Computed values

GFN1-xTB (tight binding) run on ordered Sn0.375Si0.625 (space group P-43m) finished: volume of the unit cell = 204.7 Å³, number of atoms in the cell = 8
r2SCAN+rVV10 run on Cs2SiTe3 (space group C2/m) finished: volume of the unit cell (24 atoms) = 1045 Å³
vdW-DF-cx run on BiSeI (bismuth selenoiodide) (space group Pnma) finished: volume of the unit cell (12 atoms) = 382.1 Å³
r2SCAN+rVV10 run on ordered Si1.5Ge0.5C (space group P3m1) finished: volume of the unit cell = 163.8 Å³, number of atoms in the cell = 12, volume per atom = 13.65 Å³
PET-OMat-S (machine-learned potential) run on Ti6CrSb2 (space group Amm2) finished: volume of the unit cell (18 atoms) = 318.5 Å³, volume per atom = 17.70 Å³
r2SCAN meta-GGA run on AgIrS2 (space group P6_3/mmc) finished: volume of the unit cell (8 atoms) = 156.8 Å³, volume per atom = 19.60 Å³
MACE-MPA-0 (machine-learned potential) run on Mg2ZnO3 (space group I4/mmm) finished: volume of the unit cell = 118.1 Å³, number of formula units Z = 2
DFT-LDA run on HfTe4 (space group P4/mcc) finished: volume of the unit cell (10 atoms) = 292.6 Å³, volume per atom = 29.26 Å³